Calculated properties

Cs₄AuCuAs₂ (C2/m) by PBEsol → volume of the unit cell 543.1 Å³, number of atoms in the cell 16, volume per atom 33.94 Å³